Simulation summary

r2SCAN + spin-orbit coupling predicts that tetragonal F6 Mn1 Na1 Rb2 (I4/mmm) has an orbital moment per Mn atom (M ∥ c) of -0.027 Bohr magnetons.

r2SCAN + spin-orbit coupling predicts that trigonal In1 Mo2 O8 Y1 (P-3m1) has a r2SCAN E_g w/ SOC of 3.27 eV.

r2SCAN+U predicts that the orthorhombic O4 Ti1 V2(010) surface (Ama2) has a surface energy per unit area of 1.12 J m-2.

r2SCAN with HSE06 band edges predicts that lithium on the zinc site in α-ZnSO₄ (remark: further charges may be stable; By its imaginary polar vibration the perfect crystal would distort at 0 K, and these numbers are for the undistorted form) has an unpaired-electron count n_unp at a net charge of 0 of 1 and an unpaired-electron count n_unp at a net charge of -1 of 0.00.

r2SCAN gives cubic ordered Hf₀.₅Zr₀.₅Fe₂ (F-43m) a Re(ε) at 633 nm of 0.47 and an absorptive part ε_2 of the complex permittivity for 633 nm light of 31.

r2SCAN predicts that tetragonal Co2 Sn1 Zr2 (P4/mbm) has an average volume per atom of 17.4 Å^3/atom.

PBEsol gives monoclinic Hf1 Mg2 O4 (C2/m) (biaxial ε_∥ = -1.5%, (100) plane) a lowest zone-center optical phonon frequency (negative if imaginary) of 146.6 cm⁻¹, a mean clamped-ion dielectric constant of 3.449 and a zero-frequency electronic refractive index (directional average) of 1.857.

AM05 gives the monoclinic Co2 Sn3 Y3(010) surface (C2/m) (10.8 Å thick film) a density of electronic states g(E) within roughly 0.2 eV on either side of the Fermi level of 0.931 states/eV per atom.

r2SCAN+U predicts that orthorhombic YMnO₃ (Pnma) (600 K) has a phonon frequency below which 50% of the heat is carried of 81 cm⁻¹ and a phonon frequency below which 90% of the heat is carried of 411 cm⁻¹.

r2SCAN and r2SCAN+rVV10 predicts that trigonal ordered W₀.₅Mo₀.₅Te₁.₅Se₀.₅ (P3m1) has a highest polar LO phonon frequency of 296 cm⁻¹.

BLYP predicts that La6InGa (P-6m2) (at 3 GPa) has a density of electronic states g(E) within roughly 0.2 eV on either side of the Fermi level of 1.201 states/eV per atom.

r2SCAN + spin-orbit coupling predicts that conduction electrons in berlinite-type BPO₄ has a Seebeck coefficient at 300 K and a carrier concentration of 1e+18 cm⁻³ of -416 μV K⁻¹, a Seebeck coefficient at 300 K and a carrier concentration of 1e+19 cm⁻³ of -224 μV K⁻¹ and a Seebeck coefficient at 300 K and a carrier concentration of 1e+20 cm⁻³ of -75 μV K⁻¹.

r2SCAN with HSE06 band edges predicts that sulfur on the phosphorus site in triclinic Ba1 P8 (P-1) (most favourable growth environment for this defect, position 2i, (x, y, z) = (0.1, 0.38, 0.67)) has a ΔH_f (E_F = E_VBM + E_g/2) of 1.46 eV.

r2SCAN+rVV10 predicts that tetragonal Cl1 Cs2 I5 Th1 (I4mm) has an E above hull of 13 meV atom⁻¹, a cohesive energy of 3.61 eV per atom, a density of 4.74 g/cm³ and a formation energy with SOC of -1.771 eV per atom.

LDA gives tetragonal Hf2 Mo1 Pb1 (P4/mmm) a density of electronic states g(E) within roughly 0.2 eV on either side of the Fermi level of 0.486 states/eV per atom and an average Fermi velocity of 4.421 10⁵ m/s.

HSE06 predicts that sulfur on the oxygen site in a-Zr₂Al₂O₇ (remark: this method missed its lab check; a learned potential made the glass; only 3 of 6 sites gave a value) has a σ of the vertical level E − E_V over sites, q = +2 → +1 of 0.34 eV.

HSE06 + spin-orbit coupling predicts that In0.375Al0.625As0.5625P0.4375/Ga0.6875In0.3125As on Ga0.6875In0.3125As(001) has a conduction band offset ΔE_c (positive if lower in In₀.₃₇₅Al₀.₆₂₅As₀.₅₆₂₅P₀.₄₃₇₅) of -0.639 eV, a valence band offset ΔE_v (positive if lower in Ga0.6875In0.3125As) of -0.474 eV, a theoretical energy gap of In₀.₃₇₅Al₀.₆₂₅As₀.₅₆₂₅P₀.₄₃₇₅ of 1.906 eV and a theoretical energy gap of Ga0.6875In0.3125As of 0.793 eV.

r2SCAN gives orthorhombic N1 Sb1 Sc4 Sn1 (Cmcm) a principal EFG component V_zz at the Sn site of -2.79 ×10²¹ V/m², an EFG asymmetry parameter η at the Sn site of 0.04, a principal EFG component V_zz at the Sb site of -3.43 ×10²¹ V/m², an EFG asymmetry parameter η at the Sb site of 0.06, a magnitude of e²qQ/h at the Sb site of 45.1 MHz and a highest nuclear quadrupole resonance frequency of antimony of 13.5 MHz.

r2SCAN+rVV10 gives tetragonal Ag2 In1 Mn1 Se4 (I-4) an Ag 4d orbital occupancy per atom of 9.8, a centroid of the occupied Ag 4d PDOS (E_F = 0) of -3.50 eV, a Mn 3d orbital occupancy per atom of 5.3, a centroid of the occupied Mn 3d PDOS (E_F = 0) of -2.89 eV, an In 5s orbital occupancy per atom of 1.0 and a centroid of the occupied In 5s PDOS (E_F = 0) of -6.39 eV.

DD-RSH-CAM gives Te vacancy in WMoTe2Se2 (P-6m2) a charge-state transition level (−/0) referenced to the VBM of 1.04 eV and a charge-state transition level (−/0) under the CBM of 0.01 eV.

r2SCAN predicts that monoclinic Au1 Sr3 Zn3 (C2/m) has an ω_p of 3.00 eV, a square root of the mean-square Fermi velocity of 3.76 ×10⁵ m/s, a λ × ρ_0 of 23.2 ×10⁻¹⁶ Ω m², a ħω_p,min of 1.95 eV, a plasma frequency along the direction where it is highest of 3.55 eV and a ρλ product along the best axis of 16.4 ×10⁻¹⁶ Ω m².

PET-OMAD-S (machine-learned potential) predicts that tetragonal Sc4 Se3 Si1 (I4/mmm) (uniaxial strain ∥ [100]: +2%) has a lowest zone-center optical phonon frequency (negative if imaginary) of 89.04 cm⁻¹.

r2SCAN gives ZrNiSi (P21/m) a CIE 1976 lightness of 76, an a* value of 1, a CIELAB b* of 2 and a CIELAB chroma C* of 2.

r2SCAN gives monoclinic As1 Cs2 Na1 O4 (P2₁/m) (300 K) a cutoff frequency for 50% of the phonon heat transport in 100 nm grains of 34 cm⁻¹ and a cutoff frequency for 90% of the phonon heat transport in 100 nm grains of 114 cm⁻¹.